Calculated properties

r²SCAN+rVV10 gives ordered Sr0.5Ca0.5Cu (space group R3m, rhombohedral) an EFG tensor eigenvalue Vzz for Sr of -1.96 ×10²¹ V/m², a (Vxx − Vyy)/Vzz at the Sr site of 0.00, a Sr quadrupolar coupling constant CQ (absolute value) of 14.4 MHz, a highest Sr NQR frequency of 2.40 MHz, an EFG tensor eigenvalue Vzz for Ca of 0.05 ×10²¹ V/m² and a (Vxx − Vyy)/Vzz at the Ca site of 0.00.